Simulation summary

trigonal VTi2SiC4 (P3m1), at the lattice parameters of WTi2SiC4
functional: PET-OMat-S (machine-learned potential)
lowest optical phonon at the zone centre (negative if imaginary): 91.24 cm⁻¹

8H-zinc monosulfide, (10-10)-plane biaxial strain: -3.6%
functional: r²SCAN
lowest optical phonon at the zone centre (negative if imaginary): 31.48 cm⁻¹

tetragonal TiAlC2 (P4/mmm)
functional: PET-OMat-S (machine-learned potential)
lowest optical phonon at the zone centre (negative if imaginary): 226.9 cm⁻¹

tetragonal Nb4V (I4/m)
functional: PET-OMat-S (machine-learned potential)
lowest optical phonon at the zone centre (negative if imaginary): 119.7 cm⁻¹

monoclinic GaSeI (C2/m)
functional: rVV10
lowest optical phonon at the zone centre (negative if imaginary): 30.90 cm⁻¹

In7P5As2 (R3m)
functional: r²SCAN
lowest optical phonon at the zone centre (negative if imaginary): 28.91 cm⁻¹
mean lattice thermal conductivity at 300 K: 26.88 W/(m K)
lattice thermal conductivity across the c axis at 300 K: 29.23 W/(m K)
lattice thermal conductivity along the c axis at 300 K: 22.16 W/(m K)
mean lattice thermal conductivity at 300 K with a single isotope of each element: 26.98 W/(m K)

MgTiIrGa (F-43m)
functional: PBEsol
lowest optical phonon at the zone centre (negative if imaginary): 156.6 cm⁻¹
birefringence (extraordinary less ordinary index): 0.000

tetragonal CaPdCuGa2 (I-4m2)
functional: PBEsol
lowest optical phonon at the zone centre (negative if imaginary): 54.25 cm⁻¹

rhombohedral Pb2Sn2SeTe3 (R3m), (0001)-plane biaxial strain: -0.5%
functional: HSE06
lowest optical phonon at the zone centre (negative if imaginary): 19.02 cm⁻¹

orthorhombic Ga3AlN2P2 (Cmm2)
functional: HSE06
lowest optical phonon at the zone centre (negative if imaginary): 130.5 cm⁻¹

Sr2PbO4-type dicadmium stannate, +1.5% [001] uniaxial strain
functional: PBEsol
lowest optical phonon at the zone centre (negative if imaginary): 74.86 cm⁻¹
mean lattice thermal conductivity at 300 K: 5.562 W/(m K)
mean lattice thermal conductivity at 300 K with a single isotope of each element: 5.608 W/(m K)

cubic Ca6ZrSe8 (Fm-3m), at p = 2 GPa
functional: PBEsol
lowest optical phonon at the zone centre (negative if imaginary): 73.29 cm⁻¹
mean electronic relative permittivity: 6.420
long-wavelength refractive index (mean over directions): 2.534
birefringence (extraordinary less ordinary index): 0.000

HgZn4Te5 (R3m), +3% uniaxial strain along [1-100], other dimensions held
functional: HSE06
lowest optical phonon at the zone centre (negative if imaginary): 23.77 cm⁻¹

Cd2Ga2S5 (P-3m1), on the lattice of Mg2Ga2S5
functional: rVV10
lowest optical phonon at the zone centre (negative if imaginary): 35.30 cm⁻¹

tetragonal Ca4La4IrRu (I4/mmm), (001)-plane biaxial strain: +1%
functional: PBEsol
lowest optical phonon at the zone centre (negative if imaginary): -38.10 cm⁻¹

trigonal SnGe3C2 (P3m1), (0001)-plane biaxial strain: -1.6%
functional: PET-OMAD-S (machine-learned potential)
lowest optical phonon at the zone centre (negative if imaginary): 81.97 cm⁻¹

rhombohedral B5PAsSb3 (R3m), (10-10)-plane biaxial strain: +0.75%
functional: HSE06
lowest optical phonon at the zone centre (negative if imaginary): 73.60 cm⁻¹

orthorhombic CaZr2TeO8 (Cmmm), (001)-plane biaxial strain: -3%
functional: HSE06
lowest optical phonon at the zone centre (negative if imaginary): 53.76 cm⁻¹

GeCl3 (R-3), on the lattice of SiCl3
functional: PET-OMAD-S+D3(BJ) (machine-learned potential)
lowest optical phonon at the zone centre (negative if imaginary): 35.70 cm⁻¹

cubic Mg2Cu6B (Fm-3m)
functional: LDA
lowest optical phonon at the zone centre (negative if imaginary): 93.79 cm⁻¹

tetragonal W5Mo4 (I4/mmm), at p = 10 GPa
functional: EAM (force field)
lowest optical phonon at the zone centre (negative if imaginary): 117.6 cm⁻¹

triclinic ZnTlAlSe3Te (P1), (001)-plane biaxial strain: -1.5%
functional: r²SCAN
lowest optical phonon at the zone centre (negative if imaginary): 55.45 cm⁻¹

VRh (P2/m), +2% biaxial strain in the (001) plane
functional: PBEsol
lowest optical phonon at the zone centre (negative if imaginary): 116.4 cm⁻¹

L12 titanium trialuminide, (001)-plane biaxial strain: +1%
functional: HSE03
lowest optical phonon at the zone centre (negative if imaginary): 255.3 cm⁻¹

cubic Sr2RuAlO6 (Fm-3m), (001)-plane biaxial strain: +1.5%
functional: PBEsol
remark: not the ground state
lowest optical phonon at the zone centre (negative if imaginary): -51.74 cm⁻¹

tetragonal CaPtLi2 (P4/mmm), at the lattice parameters of CaPtAu2
functional: r²SCAN
lowest optical phonon at the zone centre (negative if imaginary): -72.57 cm⁻¹

AmOI, sheet
functional: r²SCAN
remark: doubtful
lowest optical phonon at the zone centre (negative if imaginary): 47.65 cm⁻¹

w-indium mononitride, -1.6% [11-20] uniaxial strain
functional: GFN1-xTB (tight binding)
lowest optical phonon at the zone centre (negative if imaginary): 67.82 cm⁻¹

monoclinic CdHgSeTe (Pm), -0.8% [001] uniaxial strain
functional: Stillinger-Weber (force field)
lowest optical phonon at the zone centre (negative if imaginary): 46.74 cm⁻¹

trigonal KCaBiI6 (P312)
functional: MACE-MPA-0 (machine-learned potential)
lowest optical phonon at the zone centre (negative if imaginary): 20.76 cm⁻¹

Pt2Au3 (R-3m), +2% biaxial strain in the (0001) plane
functional: PBEsol
lowest optical phonon at the zone centre (negative if imaginary): 39.02 cm⁻¹

Zr2NbIr2 (Immm)
functional: r²SCAN
lowest optical phonon at the zone centre (negative if imaginary): 58.05 cm⁻¹